{"compound": "Ti2FeIr2CuAl2", "space_group": "P-4m2", "method": "r2SCAN meta-GGA", "density [g/cm3]": 9.91}
{"compound": "BaSrTi2O6", "space_group": "Pmm2", "system": "1 + 1 superlattice", "method": "DFT (PBEsol)", "density [g/cm3]": 5.649, "nearest-neighbor distance averaged over all atoms [Å]": 2.068, "cell length a [Å]": 3.922, "b [Å]": 5.583, "c-axis lattice parameter [Å]": 5.594, "average distance from Ba to its 12 nearest neighbors [Å]": 2.801}